First-principles data

[HSE06] BeCd3Zn6S10 (Pm): cell volume = 417.4 Å³, number of formula units Z = 1, volume per atom = 20.87 Å³
[PBEsol] Al3BP4 (Cm): volume of the conventional unit cell (Z = 2) = 288.5 Å³, volume per atom = 18.03 Å³